Computed values

VTi4C2N3 (R3m) by SCAN+rVV10 -> mean density of states in a window of roughly ±0.4 eV centred on E_F 0.388 states/eV per atom
CdZnPt2Ba2 (C2/m) by PBEsol -> mean density of states in a window of roughly ±0.4 eV centred on E_F 0.450 states/eV per atom, highest zone-center phonon frequency of the computed cell 184.9 cm-1, ΔH_mix relative to BaPtZn (P63/mmc) and BaPtCd (P63/mmc) -0.669 meV atom⁻¹